Calculated properties

LiNi$_{2}$TeO$_{6}$ (space group P1, #1) by r²SCAN => total magnetic moment per formula unit 0.00 μB
Y$_{2}$Mn$_{2}$IrRuGe$_{4}$ (space group C222, #21) by DFT-LDA (remark: another spin order may be lower) => net moment m per formula unit 5.66 Bohr magnetons